First-principles data

We ran PET-MAD-S 1.6 (machine-learned potential) on AuCu3In in Imma and found that its volume of the unit cell is 293.9 Å³, its number of formula units Z is 4 and its volume per atom is 14.69 Å³.
When PdPt₃Ge₂Si₂ in Pm is calculated with vdW-DF-cx, the volume of the unit cell (8 atoms) is 126.9 Å³.
We ran BLYP on Ti₂TaMoRh₂ in P4mm and found that its volume of the unit cell is 100.3 Å³, its number of formula units Z is 1 and its volume per atom is 16.71 Å³.
When ErFeIr in Imma is calculated with r2SCAN, the volume of the unit cell (Z = 4) is 202.6 Å³.
We ran r2SCAN on Ho4Ga2AlSi2 in P63/mmc and found that its volume of the unit cell (18 atoms) is 420.8 Å³.
When Cu₂GaZn₃ in P-4m2 is calculated with WC, the volume of the unit cell is 92.04 Å³ and the number of atoms in the cell is 6.
When Li₂Ce₄N₄Se₃ in R3m is calculated with r2SCAN+rVV10, the volume of the unit cell (hexagonal axes, Z = 3) is 701.6 Å³.
When InGaAl₂O₆ in R3 is calculated with MACE-MPA-0 (machine-learned potential), the volume of the unit cell (hexagonal axes) is 301.5 Å³ and the number of atoms in the cell is 30.